DFT results

fibrous red phosphorus (P), at 600 K / r2SCAN+rVV10 / intragrain lattice thermal conductivity along a for a grain size of 100 nm 1.6 W/(m·K) / lattice contribution to the thermal conductivity along b within one grain of size 100 nm 4.5 W/(m·K) / c-axis κ<sub>ph</sub> within one 100 nm crystallite 1.4 W/(m·K)
MgGa2O4 (space group P4122), at 300 K / DFT (r2SCAN) / intragrain lattice thermal conductivity along a for a grain size of 100 nm 9.5 W/(m·K) / lattice contribution to the thermal conductivity along b within one grain of size 100 nm 9.5 W/(m·K) / c-axis κ<sub>ph</sub> within one 100 nm crystallite 10 W/(m·K)
Sr<sub>2</sub>Hf<sub>3</sub>O<sub>8</sub> (space group No. 12), at 300 K / DFT (r2SCAN) / intragrain lattice thermal conductivity along a for a grain size of 100 nm 2.9 W/(m·K) / lattice contribution to the thermal conductivity along b within one grain of size 100 nm 4.3 W/(m·K) / c-axis κ<sub>ph</sub> within one 100 nm crystallite 4.8 W/(m·K)
RbZn(HSeO<sub>3</sub>)<sub>2</sub>Cl (space group No. 13), at 300 K / DFT (r2SCAN) / intragrain lattice thermal conductivity along a for a grain size of 100 nm 1.1 W/(m·K) / c-axis κ<sub>ph</sub> within one 100 nm crystallite 1.4 W/(m·K)